Simulation summary

1. Ga2AgLiS4 (#82): r2SCAN's bands fitted to HSE06's (with spin-orbit coupling) band gap of the bands used, in HSE06 with spin-orbit coupling 3.20 eV
2. CuRb4Si2O7 (#2): TASK largest spin moment on one atom 0.580 μB
3. K3Sb7O9S3 (#173): r2SCAN shifted to the HSE06 gap refractive index at long wavelengths 2.19, electronic permittivity 4.82, refractive index at 589 nm 2.38, birefringence at long wavelengths 0.026, birefringence at 589 nm 0.042, onset of direct absorption at 1 per μm 2.68 eV
4. Al6P5As (#21), +2.4% uniaxial deformation along [010], cell otherwise fixed: PBEsol+D3(BJ) theoretical smallest direct gap 1.370 eV
5. vacancy-ordered double perovskite PdCs2I6, p-type carriers: r2SCAN + spin-orbit coupling (remark: The undoped crystal's own electrons and holes change the coefficient by 10 μV/K or more up to 10²⁰ per cm³ at 300 K, up to 10²⁰ at 600 K and up to 10²¹ at 900 K, and the second set's often at heavier doping and lower temperature too. Those values, of which some even have their sign reversed, hang on the gap, and on giving electrons and holes the same relaxation time. r2SCAN usually makes a gap too narrow. HSE06 gives these bands a gap of 0.40 eV) highest power factor over relaxation time (with a coefficient of at least 100 microvolt per K, 300 K) 16 ×10¹⁰ W/(m K² s)
6. Cs2Se4S (#2): r2SCAN+rVV10 hole mass (at 17° from [011]) 0.61 m_e, hole mass (at 5° from a) 3.3 m_e, hole mass (at 9° from [01−1]) 10 m_e
7. La6NiAl2 (P-62m): r2SCAN (remark: metallic, and in good metals electrons carry most of the heat) bulk over shear modulus 2.10, longitudinal sound speed 3.26 km/s, transverse sound speed 1.76 km/s, mean sound speed 1.96 km/s, Debye temperature 189 K, minimum lattice thermal conductivity 0.40 W/(m K)
8. CoVSc (#74): r2SCAN volume 14.7 Å³ per atom